DFT results

Formula	Space group	Method	Result
orthorhombic silicon phosphide	-	revPBE+D3	volume of the conventional unit cell (48 atoms) 895.7 Å³
HfTaCN	R3m	DFT (PBEsol)	volume of the conventional unit cell (hexagonal axes) 134.9 Å³; number of formula units Z 3
HgInLaSe3	Cmcm	PET-OMat-S (machine-learned potential)	volume of the conventional unit cell (24 atoms) 732.8 Å³; volume per atom 30.53 Å³
IrTeF7	C2	r2SCAN+rVV10	volume of the conventional unit cell (Z = 4) 533.9 Å³
W2Ta8Ti	C2/m	r2SCAN meta-GGA	volume of the conventional unit cell 385.2 Å³; number of formula units Z 2
Cu7Al3	Cm	r2SCAN meta-GGA	volume of the conventional unit cell 248.9 Å³; number of atoms in the cell 20
manganese phosphide	Pnma	SevenNet-l3i5 (machine-learned potential)	volume of the conventional unit cell (8 atoms) 95.57 Å³; volume per atom 11.95 Å³
Cu4Hg2SiGeS8	Pm	r2SCAN meta-GGA	volume of the conventional unit cell (16 atoms) 312.9 Å³; volume per atom 19.56 Å³